First-principles data

compound, space group, system, method, remark, result
Si2Te, Cmcm, -, r2SCAN+D4, -, ρ 3.91 g/cm3; energy above the lowest-energy combination of other phases 56 meV atom⁻¹; N(EF) 0.07 per eV per atom
KCo2ThN2, P42/mcm, -, DFT (r2SCAN), -, ρ 6.83 g/cm3; energy above the lowest-energy combination of other phases 321 meV atom⁻¹; atomization energy per atom 4.73 eV atom⁻¹; N(EF) 0.31 per eV per atom
amorphous Sb34Ge19Se24Te23, -, -, r2SCAN+rVV10, a learned potential made the glass, mass density 5.449 g/cm3; elastic modulus 22.926 GPa; mean coordination number 2.800; average bond distance 2.699 Å; ΔE_form -0.026 eV atom⁻¹
Nb2ReZn, P4/mmm, -, DFT (r2SCAN), -, ρ 11.24 g/cm3; average nearest-neighbor distance 2.752 Å; lattice constant a 3.232 Å; unit cell dimension c 6.184 Å; mean distance d_avg of the 14 nearest atoms from the Re site 2.934 Å
Ra2Pb(AsO4)2, R-3m, -, DFT (r2SCAN), -, ρ 7.39 g/cm3; energy above the lowest-energy combination of other phases 20 meV atom⁻¹; atomization energy per atom 4.73 eV atom⁻¹
Ni4PdZn5, P4/mmm, -, DFT (r2SCAN), elastically unstable, ρ 9.22 g/cm3
a-Si0.58P0.24Al0.18O2.03, -, -, r2SCAN+rVV10, a learned potential made the glass, mass density 2.326 g/cm3; elastic modulus 62.409 GPa; average cation CN 4.030; average bond distance 1.622 Å; ΔE_form -2.828 eV atom⁻¹
Ta3NbCo4Ge4, P-43m, uniaxially strained by +0.5% along [110], hybrid DFT (HSE06), -, ρ 10.71 g/cm3; average nearest-neighbor distance 2.441 Å; minimum first-shell distance around Ta 2.442 Å; longest center-to-vertex distance in the Ta coordination polyhedron 2.451 Å; average lateral strain -0.130 %
AuV3O6, Cmc21, -, r2SCAN+U, -, ρ 6.71 g/cm3; energy above the lowest-energy combination of other phases 36 meV atom⁻¹; N(EF) 0.11 per eV per atom
RbTa8C4Se8, R3m, -, DFT (r2SCAN), -, ρ 8.14 g/cm3; energy above the lowest-energy combination of other phases -14 meV atom⁻¹; atomization energy per atom 6.44 eV atom⁻¹; N(EF) 0.24 per eV per atom
Ni2Ga3Sb, R3m, -, DFT (r2SCAN), -, ρ 7.69 g/cm3; energy above the lowest-energy combination of other phases 77 meV atom⁻¹; atomization energy per atom 3.68 eV atom⁻¹; N(EF) 0.32 per eV per atom
CuRhO2, P63/mmc, -, r2SCAN+U, -, ρ 7.02 g/cm3; energy above the lowest-energy combination of other phases -49 meV atom⁻¹
B4As3P, Pmn21, -, r2SCAN+rVV10, -, ρ 4.75 g/cm3; energy above the lowest-energy combination of other phases 24 meV atom⁻¹; atomization energy per atom 4.94 eV atom⁻¹
MnCo5, P-3m1, -, DFT (r2SCAN), -, ρ 8.53 g/cm3; energy above the lowest-energy combination of other phases 5 meV atom⁻¹; atomization energy per atom 4.55 eV atom⁻¹; N(EF) 0.87 per eV per atom
MoCo3Ni3, P4mm, -, DFT (r2SCAN), -, ρ 9.46 g/cm3; energy above the lowest-energy combination of other phases 30 meV atom⁻¹; atomization energy per atom 4.83 eV atom⁻¹; N(EF) 0.71 per eV per atom
CaZn2GaAl, Imm2, -, DFT (r2SCAN), -, ρ 4.719 g/cm3; average nearest-neighbor distance 2.649 Å; lattice constant a 4.089 Å; cell length b 4.101 Å; unit cell dimension c 11.23 Å; mean distance d_avg of the 16 nearest atoms from the Ca site 3.312 Å
SrHgSn, F-43m, -, r2SCAN+rVV10, -, ρ 7.39 g/cm3; energy above the lowest-energy combination of other phases 80 meV atom⁻¹; atomization energy per atom 2.64 eV atom⁻¹; N(EF) 0.10 per eV per atom
enargite-type copper thiophosphate, -, -, DFT (r2SCAN), -, ρ 4.24 g/cm3; energy above the lowest-energy combination of other phases -64 meV atom⁻¹; atomization energy per atom 3.73 eV atom⁻¹
AuVCl6, R-3, -, r2SCAN+U+rVV10, -, ρ 3.73 g/cm3; energy above the lowest-energy combination of other phases 34 meV atom⁻¹
Bi2ZrSnS6, Cm, -, r2SCAN+rVV10, -, ρ 5.26 g/cm3; energy above the lowest-energy combination of other phases 39 meV atom⁻¹; atomization energy per atom 4.14 eV atom⁻¹
BeGa2Te2, P-4m2, -, r2SCAN+rVV10, -, ρ 4.99 g/cm3; energy above the lowest-energy combination of other phases 113 meV atom⁻¹; atomization energy per atom 3.23 eV atom⁻¹
Fe3Cd, Cmmm, -, DFT-PBEsol, "doubtful: the cells may differ in a second way, such as a distortion that only some of them made, so their differences needn't come from the stated change", ρ 8.822 g/cm3; average nearest-neighbor distance 2.508 Å; average distance from Cd to its 12 nearest neighbors 2.807 Å
LaGaN2, P4/nmm, -, DFT (r2SCAN), -, ρ 7.09 g/cm3; atomization energy per atom 5.04 eV atom⁻¹; N(EF) 0.073 per eV per atom
SrCoF6, R-3, -, DFT (r2SCAN), -, ρ 4.56 g/cm3; atomization energy per atom 4.26 eV atom⁻¹